First-principles data

monoclinic TlGdBeF6 (space group P2_1/m, no. 11) by r²SCAN => net magnetic moment μ 0.78 μB/atom
Co2B (space group Fddd), spins ferromagnetic by vdW-DF2 => net magnetic moment μ 0.61 μB/atom; vs measured: Co2B (Al2Cu type, I4/mcm): saturation moment per atom = 0.507 μB (bulk magnetic measurements)
Ca2Pd6B (space group Fm-3m) by r²SCAN => net magnetic moment μ 0.00 μB/atom
rhombohedral Zr2VW (space group R-3m, no. 166) by WC => net magnetic moment μ 0.00 μB/atom
Ca2NiWO6 (space group P21/c) by r²SCAN+U => net magnetic moment μ 0.00 μB/atom
gupeiite (Fe3Si) by optB86b-vdW => net magnetic moment μ 1.21 μB/atom; vs measured: saturation moment per atom = 1.21 μB (D0_3 (AlFe3 type), 6.5 K)
tetragonal MnNi5Ga4 (space group P4/mmm, no. 123), at a pressure of 5 GPa by AM05 => net magnetic moment μ 0.42 μB/atom
Cs2PaI5Br (space group I4mm) by r²SCAN+rVV10 => net magnetic moment μ 0.00 μB/atom